{"compound": "TaNb2Co8Al", "space_group": "R3m, #160", "system": "ferromagnetic", "method": "DFT (LDA)", "density of states within about 0.4 eV of the Fermi level [states/eV per atom]": 1.327, "largest spin moment on one atom [μB]": 0.000}
{"compound": "Zn3Sn3Sb4P2", "space_group": "Cm, #8", "method": "DFT (PBEsol)", "remark": "doubtful: it relaxed to a cell whose proportions differ from the given one's by over 8%", "density of states within about 0.4 eV of the Fermi level [states/eV per atom]": 0.144, "energy of mixing from ZnSnP2 and ZnSnSb2 in the R3m structure [meV/atom]": 21.63}
{"compound": "Ti5Mo", "space_group": "Cmmm", "method": "r²SCAN+SOC", "density of states within about 0.4 eV of the Fermi level [states/eV per atom]": 1.272}
{"compound": "La12PdAuIn4", "space_group": "P-62m, #189", "system": "-2.25% (0001) biaxial strain", "method": "DFT (PBEsol)", "density of states within about 0.4 eV of the Fermi level [states/eV per atom]": 1.209, "mean in-plane stress, positive in tension [GPa]": -1.165}